Simulation summary

Task: estimate the r2SCAN+rVV10 result for Ba6Se3SCl2 (space group C2/m).
Answer: unit cell volume (Z = 2) 808.6 Å³

Task: estimate the r2SCAN result for Sc5S6 (space group C2/m).
Answer: unit cell volume 418.9 Å³ and number of atoms in the cell 22

Task: estimate the r2SCAN+rVV10 result for Al3LaO6 (space group C2/c).
Answer: volume of the conventional unit cell (40 atoms) 516.0 Å³ and volume per atom 12.90 Å³

Task: estimate the SOGGA result for Co2Yb (space group Fd-3m) (remark: doubtful).
Answer: unit cell volume (Z = 8) 322.9 Å³

Q: What does EAM (force field) give for PdCo3Ti4 (space group R-3m)?
A: The cell volume V (hexagonal axes) is 358.8 Å³ and the number of atoms in the cell is 24.

Q: What does r2SCAN+rVV10 give for AsTe3 (space group P-1)?
A: The unit-cell volume (Z = 8) is 1118 Å³.

Task: estimate the r2SCAN+U+rVV10 result for MnLiK2Br5 (space group Cmc21).
Answer: cell volume V 1048 Å³, number of atoms in the cell 36 and volume per atom 29.10 Å³

Q: What does SevenNet-l3i5 (machine-learned potential) give for CoRu2Nb (space group Pmm2)?
A: The cell volume (Z = 2) is 112.7 Å³.

Task: estimate the LDA result for ordered Cs0.5K0.25Rb0.25CaSb (space group I4mm).
Answer: unit cell volume (24 atoms) 920.8 Å³

Q: What does r2SCAN+U give for NiLiRbF6 (space group F-43m)?
A: The volume of the conventional unit cell (36 atoms) is 493.6 Å³.

Task: estimate the PBE result for Nb2TaP3 (space group Immm).
Answer: cell volume V 196.4 Å³ and number of atoms in the cell 12

Q: What does PBE give for Al2Fe15Y2 (space group R-3m)?
A: The unit cell volume (hexagonal axes) is 758.1 Å³ and the number of atoms in the cell is 57.

Task: estimate the PBEsol result for Al2YN3 (space group C2/c).
Answer: unit cell volume 253.6 Å³, number of formula units Z 4 and volume per atom 10.57 Å³

Q: What does r2SCAN give for Cu2LaP2 (space group P-3m1)?
A: The unit-cell volume is 92.10 Å³, the number of atoms in the cell is 5 and the volume per atom is 18.42 Å³.

Task: estimate the PET-OMat-S (machine-learned potential) result for GaZnNi4Hf2 (space group P312).
Answer: cell volume V 345.0 Å³, number of atoms in the cell 24 and volume per atom 14.37 Å³

Q: What does PET-OMat-S (machine-learned potential) give for Ru3RhAu4 (space group C222)?
A: The unit cell volume is 251.0 Å³ and the number of atoms in the cell is 16.

Q: What does r2SCAN give for CdAu5Si (space group P4/mmm)?
A: The unit-cell volume is 125.3 Å³, the number of atoms in the cell is 7 and the volume per atom is 17.90 Å³.

Q: What does vdW-DF3-opt2 give for TlSbF4 (space group C2) (remark: doubtful: it relaxed to a cell whose proportions differ from the given one's by over 8%)?
A: The unit cell volume is 231.5 Å³ and the number of formula units Z is 2.

Q: What does HSE06 give for CdLa2SiO6 (space group R-3)?
A: The cell volume V (hexagonal axes, Z = 3) is 368.1 Å³.

Task: estimate the PBE result for Ru2MgU (space group Fm-3m).
Answer: volume of the conventional unit cell 276.5 Å³, number of atoms in the cell 16 and volume per atom 17.28 Å³

Task: estimate the PET-OMat-S (machine-learned potential) result for Ga2MgSe4 (space group P-42m).
Answer: unit cell volume (Z = 1) 183.1 Å³ and volume per atom 26.16 Å³

Q: What does r2SCAN give for PdMg2 (space group P-3m1)?
A: The volume of the unit cell is 104.1 Å³ and the number of atoms in the cell is 6.

Task: estimate the r2SCAN result for HgSrO2 (space group R-3m).
Answer: unit-cell volume (hexagonal axes) 242.5 Å³ and number of atoms in the cell 12

Task: estimate the r2SCANh result for NaCuHf(CN2)3 (space group P63).
Answer: volume of the conventional unit cell (24 atoms) 312.7 Å³ and volume per atom 13.03 Å³